Computed values

According to r2SCAN, BaPdSn3 (space group I4mm) has a vibrational contribution to the free energy at 50 K of 18 meV per atom, a vibrational contribution to the free energy at 100 K of 11 meV per atom, a vibrational contribution to the free energy at 200 K of -18 meV per atom, a vibrational contribution to the free energy at 298 K of -59 meV per atom, a vibrational contribution to the free energy at 600 K of -229 meV per atom and a vibrational contribution to the free energy at 1000 K of -514 meV per atom.

At the r2SCAN level, LiInMo2O8 (lithium indium double molybdate) (space group C2/c) shows a vibrational contribution to the free energy at 50 K of 72 meV per atom, a vibrational contribution to the free energy at 100 K of 71 meV per atom, a vibrational contribution to the free energy at 200 K of 63 meV per atom, a vibrational contribution to the free energy at 298 K of 47 meV per atom, a vibrational contribution to the free energy at 600 K of -35 meV per atom and a vibrational contribution to the free energy at 1000 K of -198 meV per atom.

At the r2SCAN+U level, B2BaFeO6 (space group P-1) shows a vibrational contribution to the free energy at 50 K of 90 meV per atom, a vibrational contribution to the free energy at 100 K of 88 meV per atom, a vibrational contribution to the free energy at 200 K of 79 meV per atom, a vibrational contribution to the free energy at 298 K of 63 meV per atom, a vibrational contribution to the free energy at 600 K of -17 meV per atom and a vibrational contribution to the free energy at 1000 K of -174 meV per atom.

According to r2SCAN+U, ZnVSF5 (space group P-1) has a vibrational contribution to the free energy at 50 K of 50 meV per atom, a vibrational contribution to the free energy at 100 K of 47 meV per atom, a vibrational contribution to the free energy at 200 K of 33 meV per atom, a vibrational contribution to the free energy at 298 K of 10 meV per atom, a vibrational contribution to the free energy at 600 K of -100 meV per atom and a vibrational contribution to the free energy at 1000 K of -303 meV per atom.